Q: What does DFT (r2SCAN) give for Fe3Al2Si3 (space group P-1)?
A: The unit cell volume (16 atoms) is 191.4 Å³.

Task: estimate the r2SCAN+D3(BJ)-ATM result for Nb8Ag (space group I4/mmm).
Answer: unit cell volume 320.5 Å³ and number of atoms in the cell 18

Task: estimate the DFT (r2SCAN) result for Pb2ZnF6 (space group I4/mmm).
Answer: unit cell volume 247.3 Å³, number of formula units Z 2 and volume per atom 13.74 Å³

Q: What does DFT (r2SCAN) give for CaThV2O8 (space group I-4m2)?
A: The unit cell volume (Z = 2) is 340.3 Å³.

Q: What does Stillinger-Weber (force field) give for Zn7S4Se3 (space group R3m)?
A: The unit cell volume (hexagonal axes) is 887.5 Å³ and the number of formula units Z is 3.

Q: What does r2SCAN+rVV10 give for FeAuTe2 (space group I-42d)?
A: The unit cell volume is 450.2 Å³, the number of formula units Z is 4 and the volume per atom is 28.14 Å³.

Task: estimate the DFT (LDA) result for TiPtTe4 (space group P2/m).
Answer: unit cell volume 152.8 Å³, number of formula units Z 1 and volume per atom 25.47 Å³

Q: What does DFT (LDA) give for MoReS4 (space group P-6m2)?
A: The unit cell volume (6 atoms) is 98.84 Å³.

Q: What does r2SCAN+rVV10 give for ZnInON (space group Pca21)?
A: The unit cell volume is 216.8 Å³, the number of formula units Z is 4 and the volume per atom is 13.55 Å³.

Task: estimate the rev-vdW-DF2 result for 1T-HfS2 (space group P-3m1) (remark: doubtful: two programs disagree under rev-vdW-DF2).
Answer: unit cell volume (3 atoms) 66.86 Å³

Task: estimate the DFT (PBE) result for TlI (space group Fm-3m).
Answer: unit cell volume (Z = 4) 361.8 Å³ and volume per atom 45.23 Å³

Task: estimate the HSE12s result for ZrPdAgSn (space group F-43m).
Answer: unit cell volume 297.4 Å³ and number of formula units Z 4

Q: What does r2SCAN+rVV10 give for NbW2TiSe8 (space group Pmm2)?
A: The unit cell volume is 257.8 Å³ and the number of formula units Z is 1.

Q: What does DFT (PBEsol) give for Nb2AgAuIn2 (space group Amm2)?
A: The unit cell volume is 220.4 Å³ and the number of atoms in the cell is 12.

Task: estimate the DFT (PBEsol) result for Mo7Ag (space group C2/m).
Answer: unit cell volume 247.4 Å³, number of formula units Z 2 and volume per atom 15.46 Å³

Task: estimate the DFT (PBEsol) result for MgAu2Ga (space group P63/mmc).
Answer: unit cell volume (Z = 2) 142.5 Å³